DFT results

compound; symmetry; method; result
ZnCd2F2Br4; Immm; PBEsol+U; "cell volume 482.6 Å³; number of atoms in the cell 18"
Zn2GeO4; Imma; DFT (r2SCAN); "cell volume 589.3 Å³; number of formula units Z 8"
AuCu; R-3m; LAK; cell volume (hexagonal axes, Z = 3) 96.05 Å³
LuPd2Sn; Fm-3m; PET-OMAD-S (machine-learned potential); "cell volume 290.3 Å³; number of formula units Z 4"
PbF2; P-62m; hybrid DFT (HSE06); "cell volume 142.1 Å³; number of formula units Z 3; volume per atom 15.79 Å³"
Zr2FeP2; C2/m; DFT (r2SCAN); "cell volume 323.4 Å³; number of formula units Z 4"
Sr2ZnO2Br2; C2/m; AM05; cell volume (14 atoms) 300.0 Å³
hexagonal LuMnO3; P6_3cm; BEEF-vdW; "cell volume 370.8 Å³; number of atoms in the cell 30"
Cd2Co3O8; R-3m; DFT (r2SCAN); "cell volume (hexagonal axes) 425.1 Å³; number of formula units Z 3"
SnGe2Si5; Pmm2; DFT-PBEsol; "cell volume 177.9 Å³; number of formula units Z 1"
K2CdGeS4; I-4; SevenNet-0+D3(BJ) (machine-learned potential); cell volume (16 atoms) 418.6 Å³
Ti2Fe2Ir2ZnSi; R-3m; DFT (r2SCAN); "cell volume (hexagonal axes) 306.7 Å³; number of atoms in the cell 24"